Computed values

Q: What does Boltzmann equation in PET-MAD (on a structure that the potential relaxed and DFT didn't) give for ScAlF6 (space group R-3) (temperature: 300)?
A: The MFP below which phonons contribute 50% of κ_lat at room temperature (ML potential, BTE) is 5.4 nm.

Task: estimate the Boltzmann equation in PET-MAD (on a structure that the potential relaxed and DFT didn't) result for O3-NaRhO2 (space group R-3m) (temperature: 300).
Answer: MFP below which phonons contribute 50% of κ_lat at room temperature (ML potential, BTE) 68.2 nm

Q: What does Boltzmann equation in PET-MAD (on a structure that the potential relaxed and DFT didn't) give for La2GeI2 (space group P-3m1) (temperature: 300)?
A: The MFP below which phonons contribute 50% of κ_lat at room temperature (ML potential, BTE) is 42.8 nm.

Q: What does Boltzmann equation in PET-OMat (on a structure that the potential relaxed and DFT didn't) give for CdZrV2O8 (space group I-4) (temperature: 300)?
A: The MFP below which phonons contribute 50% of κ_lat at room temperature (ML potential, BTE) is 7.4 nm.